First-principles data

When Sc2SeO5 (Aem2) is calculated with r²SCAN+rVV10, the unit cell volume is 783.7 Å³ and the number of formula units Z is 8.

We ran GGA-PBEsol on monoclinic Mg$_{2}$Ni (No. 12) and found that its volume of the unit cell (Z = 2) is 98.12 Å³ and its volume per atom is 16.35 Å³.

We ran r²SCAN on hexagonal Ba$_{2}$Ge$_{3}$In$_{6}$ (No. 189) and found that its unit cell volume is 312.0 Å³ and its number of formula units Z is 1.

We ran r²SCAN on tetragonal CaGe$_{6}$Ru$_{4}$ (No. 121) and found that its conventional cell volume is 384.8 Å³ and its number of atoms in the cell is 22.

When tetragonal Ag$_{2}$BInSe$_{4}$ (No. 82) is calculated with AM05, the cell volume (Z = 2) is 368.2 Å³ and the volume per atom is 23.01 Å³.

We ran r²SCANh on tetragonal As$_{2}$SnSr (No. 140) and found that its volume of the conventional unit cell (Z = 4) is 419.4 Å³.

When cubic AlZn (No. 227) is calculated with r²SCAN, the conventional cell volume (Z = 8) is 253.0 Å³.

We ran vdW-DF-cx on rhombohedral Hg$_{2}$Se$_{3}$Te$_{2}$Zn$_{3}$ (No. 160) and found that its volume of the unit cell (hexagonal axes) is 854.4 Å³ and its number of atoms in the cell is 30.

We ran r²SCAN on orthorhombic PbRhSr (No. 62) and found that its unit cell volume (Z = 4) is 298.6 Å³.

When orthorhombic GeSb$_{2}$SeTe$_{3}$ (No. 44) is calculated with LDA, the conventional cell volume is 405.6 Å³ and the number of atoms in the cell is 14.

When orthorhombic AlCu$_{3}$Nb (No. 63) is calculated with SG4, the unit-cell volume (20 atoms) is 266.3 Å³ and the volume per atom is 13.32 Å³.

We ran r²SCAN on VFe6Co (P4/mmm) and found that its cell volume is 94.08 Å³ and its number of atoms in the cell is 8.

We ran revPBE on BaCaTi2O6 (Cmcm) and found that its unit cell volume is 502.3 Å³ and its number of formula units Z is 4.

When rhombohedral C$_{2}$F$_{6}$O$_{6}$S$_{2}$Zn (No. 148) is calculated with r²SCAN+D3(BJ), the cell volume (hexagonal axes, 51 atoms) is 642.9 Å³.

We ran HSEsol+SOC on monoclinic ClCsKO$_{2}$ (No. 8) and found that its cell volume is 265.3 Å³, its number of formula units Z is 2 and its volume per atom is 26.53 Å³.

When YRu2BP (Cmcm) is calculated with AM05, the cell volume V (Z = 4) is 293.9 Å³.

When Ca2SnZrO6 (Fm-3m) is calculated with MACE-MPA-0 (machine-learned potential), the unit cell volume (40 atoms) is 557.2 Å³.

We ran r²SCAN on tetragonal C$_{2}$MoSi (No. 115) and found that its cell volume V is 47.01 Å³ and its number of formula units Z is 1.

When cubic O$_{2}$Zr (No. 225) is calculated with r²SCAN+rVV10, the unit cell volume (Z = 4) is 131.0 Å³ and the volume per atom is 10.92 Å³.

When hexagonal GeN$_{3}$Y$_{4}$ (No. 194) is calculated with r²SCAN, the cell volume V (16 atoms) is 270.2 Å³.

When orthorhombic Eu$_{2}$Se$_{5}$Y$_{2}$ (No. 55) is calculated with r²SCAN, the cell volume is 1013 Å³ and the number of atoms in the cell is 36.

When CeNi4Cd (F-43m) is calculated with r²SCAN, the unit cell volume (Z = 4) is 343.9 Å³.

When monoclinic Lu$_{2}$O$_{5}$Ti (No. 11) is calculated with GGA-PBE, the unit cell volume is 209.3 Å³ and the number of formula units Z is 2.

We ran vdW-DF3-opt2 on rock-salt SrSe (Fm-3m) and found that its unit cell volume is 241.6 Å³, its number of formula units Z is 4 and its volume per atom is 30.20 Å³.

When orthorhombic ClFeO (No. 59) is calculated with r²SCAN+D4, the unit cell volume (6 atoms) is 97.86 Å³ and the volume per atom is 16.31 Å³.

When trigonal FHgMgN (No. 156) is calculated with SevenNet-0 (machine-learned potential), the unit cell volume (Z = 1) is 63.54 Å³ and the volume per atom is 15.89 Å³.

When hexagonal Be$_{3}$CuNa$_{2}$P$_{3}$ (No. 187) is calculated with r²SCAN+rVV10, the unit cell volume (Z = 2) is 283.1 Å³.

When α-Ga2O3 (R-3c) is calculated with r²SCAN, the unit cell volume (hexagonal axes) is 289.2 Å³ and the number of formula units Z is 6.

We ran r²SCAN on cubic MgO$_{2}$Zn (No. 227) and found that its volume of the conventional unit cell is 607.4 Å³ and its number of atoms in the cell is 64.

When trigonal Ca$_{2}$F$_{6}$Mg (No. 162) is calculated with GGA-PBEsol, the volume of the conventional unit cell (9 atoms) is 120.4 Å³ and the volume per atom is 13.38 Å³.

When orthorhombic Co$_{4}$Ta$_{6}$TiV (No. 38) is calculated with LDA, the cell volume V is 342.8 Å³ and the number of formula units Z is 2.

When tetragonal Br$_{5}$ClCs$_{2}$Li$_{4}$ (No. 121) is calculated with HSE, the unit cell volume is 707.5 Å³ and the number of formula units Z is 2.